Calculated properties

When Ir2 La1 Mg4(100) surface [No. 136] (12.6 Å thick film) is calculated with DFT-r2SCAN, the electronic density of states near the Fermi level (within about 0.2 eV) is 0.458 states/eV per atom.
We ran DFT-r2SCAN on Ag1 Pd1 Sc2(102) surface [No. 123] (Ag1 Pd1 Sc2-terminated, with Ag1 Pd1 Sc2 beneath) and found that its surface energy per unit area is 1.2 J m⁻².
When F2 Fe2 O1 Se2 Sr2 [No. 139] is calculated with DFT-r2SCAN, the incompressibility is 74 GPa.
We ran DFT-HSE06 on La1 Na3 Sc2 Se6 [No. 12] and found that its calculated energy band gap is 2.5 eV.
We ran r²SCAN+rVV10 on Ag1 Ba2 Bi3 Pt4 [No. 115] and found that its NN Pt–Bi separation is 2.72 Å, its NN Pt–Ag separation is 2.75 Å and its NN Ba–Ag separation is 3.59 Å.
When Al7 Cu24 Ti1(331) surface [No. 225] is calculated with DFT-r2SCAN, the surface energy per unit area is 1.7 J m⁻².
We ran DFT-r2SCAN on Al1 Fe1 Ni1 V1 [No. 216] and found that its N(E_F) is 0.19 per eV per atom.
We ran DFT-r2SCAN on Ge1 Ni1 Se1 [No. 14] and found that its calculated energy band gap is 0.0 eV.
When Co3 Cu1 Hf8 [No. 21] is calculated with DFT-r2SCAN, the cell volume per atom is 18 A^3/atom.
When Al1 Ba1 In1 Pd2 [No. 129] is calculated with DFT-r2SCAN, the main component V_zz of the EFG tensor at Ba is 2.13 ×10²¹ V/m², the EFG asymmetry parameter η at the Ba site is 0.00, the abs(C_Q) for Ba is 12.2 MHz, the highest-frequency Ba NQR line is 6.08 MHz, the main component V_zz of the EFG tensor at In is -0.79 ×10²¹ V/m² and the EFG asymmetry parameter η at the In site is 0.00.
When Ga1 Se8 Ti3 V1 [No. 160] is calculated with DFT-r2SCAN, the average net Bader charge per Ga atom is 1.08 e, the average net Bader charge per Ti atom is 1.67 e, the average net Bader charge per V atom is 1.30 e and the average net Bader charge per Se atom is -0.92 e.
When Ge1 Mg1 Se4 Tl2 [No. 121] is calculated with r²SCAN+rVV10, the ∂E_g/∂p is -90.2 meV/GPa, the calculated hydrostatic deformation potential of the gap (dE_g/dlnV) is 2.88 eV, the calculated hydrostatic deformation potential of the lowest direct gap (dE/d ln V) is 2.88 eV and the incompressibility K is 31.9 GPa.